DFT results

Compound; Space group; Theory; Phonon entropy S_ph(50 K) [J/(mol K)]; Phonon entropy S_ph(100 K) [J/(mol K)]; Phonon entropy S_ph(200 K) [J/(mol K)]; Phonon entropy S_ph(298 K) [J/(mol K)]; Phonon entropy S_ph(600 K) [J/(mol K)]; Phonon entropy S_ph(1000 K) [J/(mol K)]
sodium cadmium phosphate (NaCdPO4); Pnma, #62; DFT (r2SCAN); 10.5; 39.2; 95.2; 140.0; 239.4; 322.0